DFT results

When Sc₃SbSeTe₅ [Cm, No. 8] is calculated with PET-OMAD-S (machine-learned potential), the unit cell volume is 573.6 Å³ and the number of atoms in the cell is 20.

We ran LDA on BiSbSeTe₂ [C2/m, No. 12] and found that its volume of the conventional unit cell (Z = 4) is 607.8 Å³ and its volume per atom is 30.39 Å³.